Compound  Symmetry  Case  Method  Remark  Result
Ta2CSe2  R-3m  -  r2SCAN+rVV10  -  average Bader volume of Ta 11.9 Å^3; average Bader volume of C 12.0 Å^3; average Bader volume of Se 25.6 Å^3
Zr8Co3Zn  C222  -  r²SCAN  -  magnetic moment per atom 0.1 μB per atom
B-niobium pentoxide  -  sulfur-for-oxygen substitution (S_O), site 8f at 0.11 0.45 0.97  HSE06  further charges may be stable  transition level (+4/0) above E_v 2.71 eV; transition level (+4/0) below E_c 1.39 eV
CaHfPt2Al  I-4m2  -  PET-OMAD-S (machine-learned potential)  -  average volume per atom 20 A^3/atom
Hf4Zr2CO2  C2/m  -  vdW-DF3-opt1  -  N(E) within ~0.4 eV of E_F 0.752 states/eV per atom; ΔE_mix vs. P-31m Zr6CO2 and P-31m Hf6CO2 -1.036 meV atom⁻¹
orthorhombic perovskite yttrium scandate  -  -  r²SCAN  -  average volume per atom 12 A^3/atom
Sc3Ir2Ga9  Immm  -  r²SCAN  -  worst-axis ρ_0λ 30.8 ×10⁻¹⁶ Ω m²
In2HfI2Br4  C2/m  -  r2SCAN+rVV10  -  effective mass of electrons at an angle of 11° to the normal of the (100) plane 1.0 m₀; m_e*[010] 2.1 m₀; electron m* at 11° relative to the c axis 2.6 m₀
Ni5AuGa4  P4/mmm  -  r²SCAN  -  Ni 3d PDOS at E_F (states/eV/Ni atom) 0.57; Au 5d PDOS at E_F (states/eV/Au atom) 0.11; Ga 4s PDOS at E_F (states/eV/Ga atom) 0.046; Ga 4p PDOS at E_F (states/eV/Ga atom) 0.25
Tl3GeTe3(1-10) surface  P-1  -  r2SCAN+rVV10  -  surface energy 0.3 J m-2
non-crystalline Hf0.7Al0.3O1.85  -  -  r2SCAN with HSE06's shift  a learned potential made the glass  calculated optical band gap E_g from the Tauc plot 5.567 eV; RI at 633 nm 2.006
Pb3GeSi10  R3m  on the lattice of Sn3GeSi10  r²SCAN  -  mean nearest-neighbour (NN) spacing 2.385 Å; average distance from the Pb site to its 4 nearest neighbors 2.611 Å